Simulation summary

* Au₈Zn₂Ga (C2/m): DFT-r2SCAN quadrupole coupling size (Ga) 32.5 MHz, highest NQR line (Ga) 18.5 MHz